First-principles data

Sb2Se3 (space group P-3m1, trigonal)
functional: HSE
calculated least direct gap: 0.80 eV
density: 5.45 g/cm³
measured: Sb2Se3 (orthorhombic, Pnma): smallest direct gap = 1.17 eV (298 K), density = 5.81 g/cm³ (298 K)

NaCl-type CaSe
functional: GGA-PBE
static dielectric constant: 12.5
measured: static permittivity = 7.8

LiNb3Te6 (space group P-3m1)
functional: r2SCAN+D4
volume: 25.4 Å³/atom

Th3IrZn3Ga2 (space group P-62m)
functional: phonons alone in PBEsol, at 300 K
mean free path of electrons at 300 K: 3.9 nm